First-principles data

Formula & Space group & Case & Theory & Remark & Result \\
\hline
CaAu$_2$Al$_4$ & Pnma, No. 62 & - & DFT-r2SCAN & - & electronic DOS at the Fermi energy 0.27 per eV per atom \\
C13H12AlCl3N2 & P-1 & - & r2SCAN+rVV10 & - & number of electrons in occupied 2p states per C atom 2.8; normalized first moment of the occupied C 2p projected density of states about the VBM -4.41 eV; number of electrons in occupied 3p states per Cl atom 5.5; normalized first moment of the occupied Cl 3p projected density of states about the VBM -2.26 eV \\
Na2HgGeO4 & I-4, tetragonal & - & DFT-HSE06 & - & calculated energy gap 2.94 eV \\
Rb4GaCl5 & I4 & - & r2SCAN+rVV10 & - & electron effective mass for density of states calculations 5.7 m0; N$_c$ at 300 K 3.4e+20 cm⁻³; CB1–CB2 separation 0.20 eV; hole eff. mass 2.1 m0; hole density-of-states effective mass 5.9 m0; N$_V$ (300 K) 3.6e+20 cm⁻³ \\
AgHg$_2$GaTe$_4$ & I$\bar{4}$2m, No. 121 & Sb$_\text{Te}$, 1 in 16 & MACE-MPA-0 (machine-learned potential) & - & ΔE$_{sub}$ 0.67 eV \\
Ca$_6$Pd$_3$RhO$_{12}$ & P$\bar{1}$, No. 2 & - & DFT-r2SCAN & - & K$_0$ 115 GPa \\
amorphous Hf2Si2O5N2 & - & interstitial C & DFT-HSE06 & this method failed its lab check in oxides; a learned potential made the glass; often metastable & standard deviation of the (-2/-3) trap level above E$_V$ among sites 0.50 eV; standard deviation of the (+1/-1) trap level above E$_V$ among sites 0.28 eV \\
TiHg$_2$Cu$_3$ & P$\bar{3}$m1, No. 164 & - & r2SCAN+SOC & - & N(E) within ~0.2 eV of E$_F$ 0.600 states/eV per atom \\
Ti$_4$Mn$_3$Au & P4/mmm, No. 123 & - & DFT-r2SCAN & - & electronic DOS at the Fermi energy 0.62 per eV per atom \\
CaTiPt$_2$Ga$_2$ & P$\bar{3}$m1, No. 164 & - & DFT-r2SCAN & - & ⟨q$_{Bader}$⟩(Ca) 1.45 e; ⟨q$_{Bader}$⟩(Ti) 1.52 e; ⟨q$_{Bader}$⟩(Pt) -1.65 e; ⟨q$_{Bader}$⟩(Ga) 0.17 e \\
A15 Mo3Pt & Pm-3n & - & DFT-r2SCAN & - & reflectance at a wavelength of 450 nm 67 %; reflectance at a wavelength of 550 nm 69 %; reflectance at a wavelength of 633 nm 69 %; reflectance at a wavelength of 650 nm 69 % \\
Ba3ZnNb2O9 & P-3m1 & at 600 K & DFT-r2SCAN & - & third-order anharmonic force in classically sampled thermal configurations as a percent of the harmonic force 20; 100 × τ$_{4ph}$⁻¹/τ$_{total}$⁻¹ for heat-carrying modes 15; percentage contribution of tunneling to thermal conductivity 31 \\
BiOS(103) & I4/mmm, No. 139 & O-terminated, with S beneath & r2SCAN+rVV10 & - & surface energy γ 0.70 J/m² \\
NdPt$_3$B & P4mm, No. 99 & - & DFT-r2SCAN & - & formation energy -0.96 eV/atom \\
Cu$_{13}$Al$_3$ & Amm2, No. 38 & - & DFT-r2SCAN & - & atomic volume 12.0 Å³ per atom \\
BaRu2Ga2B & P4/mmm & - & DFT-r2SCAN & - & K$_0$ 91 GPa \\
ordered CdTe$_{0.75}$Se$_{0.25}$ & P$\bar{4}$3m, No. 215 & Tb$_\text{Cd}$, in the growth that favours it most & r2SCAN+rVV10 with HSE06 band edges & further charges may be stable & E$_{form}$ at the VBM (q = +1) 0.53 eV; E$_{form}$ at the VBM (q = 0) 1.95 eV \\
Ba$_3$Sr$_3$In$_2$Ga & P$\bar{6}$2m, No. 189 & - & DFT-r2SCAN & - & Ba 5d partial density of states at the Fermi level per eV per Ba atom 0.44; Sr 4d partial density of states at the Fermi level per eV per Sr atom 0.32; In 5s partial density of states at the Fermi level per eV per In atom 0.012; In 5p partial density of states at the Fermi level per eV per In atom 0.66; Ga 4s partial density of states at the Fermi level per eV per Ga atom 0.011; Ga 4p partial density of states at the Fermi level per eV per Ga atom 0.37 \\
Zn$_2$GeF$_8$ & C2/m, No. 12 & - & DFT-r2SCAN & - & energy above the ground-state hull 64 meV per atom; atomization energy per atom 3.83 eV/atom; calculated density 4.72 g/cm3 \\
Lu$_2$TiO$_5$(001) & Cmcm, No. 63 & 10.3 Å film & DFT-r2SCAN & - & surface energy γ 1.53 J/m² \\
ordered CdGeAs$_{0.5}$P$_{1.5}$ & C2, No. 5 & - & DFT-r2SCAN & - & modulus of elasticity in shear 37 GPa; elastic modulus (E) 94 GPa \\
ordered SnW$_{0.5}$Mo$_{0.5}$Se$_4$ & P3m1, No. 156 & - & r2SCAN+rVV10 & - & minimum optical phonon frequency ω$_{min}$ at the Γ point (imaginary modes negative) -28.72 1/cm \\
CaTa$_4$O$_{11}$ & P6$_3$22, No. 182 & - & DFT-r2SCAN & - & thermal expansion coefficient along the a axis at 300 K 7.4 ×10⁻⁶ K⁻¹; coefficient of linear thermal expansion (CLTE) parallel to b at 300 K 7.4 ×10⁻⁶ K⁻¹; lattice thermal expansion coefficient (1/c)(dc/dT) at 300 K -1.7 ×10⁻⁶ K⁻¹ \\
Ca4Bi2O & P21/m & - & r2SCAN+rVV10 & - & bulk modulus divided by modulus of rigidity 1.59; longitudinal sound velocity v$_L$ 3.54 km/s; transverse speed of sound 2.07 km/s; average sound speed v$_{avg}$ 2.29 km/s; Debye temperature T$_D$ 223 K; minimum lattice thermal conductivity 0.46 W m-1 K-1 \\